First-principles data

According to r2SCAN meta-GGA, Sc2InN3 (space group P-3m1, trigonal) has a lowest optical-branch frequency at the BZ center (negative for an imaginary mode) of 124.3 1/cm, a lattice thermal conductivity at 300 K, averaged over x, y and z of 13.84 W/m-K, a κL (⊥ c, 300 K) of 15.27 W/m-K, a κL along the c axis at 300 K of 10.99 W/m-K and a directionally averaged lattice thermal conductivity at 300 K without isotope scattering of 13.86 W/m-K. At the r2SCAN meta-GGA level, CaIn(PO4)2 (space group C2/m, monoclinic) (remark: metallic, and in good metals electrons carry most of the heat) shows a speed of longitudinal sound waves of 5.60 km/s, a shear wave velocity of 2.99 km/s, a vm of 3.34 km/s, a Debye temp. of 422 K and a minimum lattice thermal conductivity κ_min of 1.2 W/m-K. According to r2SCAN+U, Mn13Al4Sb2Si2O28 (space group C2/m, monoclinic) has an electron density-of-states effective mass of 0.30 m_e, an effective DOS Nc (T = 300 K) of 4.2e+18 cm^-3, an energy distance to the next-lowest conduction band with the same spin orientation of 1.17 eV, an absolute energy difference between the majority- and minority-spin conduction band edges of 0.03 eV, an effective hole mass of 27 m_e and a density-of-states mass md* for holes of 11 m_e. At the mBEEF level, a (11-20)-oriented surface of BaPbF6 (space group R-3, rhombohedral) (3.7 Å thick film) shows a surface electron affinity of 5.5 eV. According to r2SCAN meta-GGA, Ti5WCo4 (space group P4/mmm, tetragonal) has a C11 of 258 GPa, a C12 of 130 GPa, a C13 of 114 GPa, a C33 of 263 GPa, a C44 of 83.9 GPa and a C66 of 83.3 GPa. At the r2SCAN meta-GGA level, VMnNi6 (space group P4/mmm) shows a V/N of 11 A^3/atom. According to SCAN+rVV10, Ta3W4Mo2 (space group P-3m1, trigonal) has a DOS within ~0.2 eV of EF of 0.451 states/eV per atom. At the HSE06+D3 level, HgPtCl6 (space group C2/m, monoclinic) shows a calculated direct band gap of 2.594 eV. According to r2SCAN meta-GGA, ZrRh (space group Pnma, orthorhombic) has an average interband contribution to Im(ε) in the 800–2500 nm range of 41. At the r2SCAN meta-GGA level, CeAuZn (space group Pnma, orthorhombic) shows a Fermi-level density of states of 0.58 per eV per atom. According to r2SCAN meta-GGA, Tl3Mg2SnF9 (space group P-3m1, trigonal) has an energy above the ground-state hull of 49 meV/atom, a cohesive energy per atom of 4.13 eV per atom, a ρ of 6.82 g/cm³ and a SOC-corrected formation energy of -2.701 eV per atom. According to r2SCAN meta-GGA, Zr3MoAl8 (space group R3m, rhombohedral) (remark: metallic, and in good metals electrons carry most of the heat) has a ratio of bulk modulus to shear modulus of 1.37, a speed of longitudinal sound waves of 7.32 km/s, a shear wave velocity of 4.45 km/s, a vm of 4.92 km/s, a Debye temp. of 572 K and a minimum lattice thermal conductivity κ_min of 1.4 W/m-K.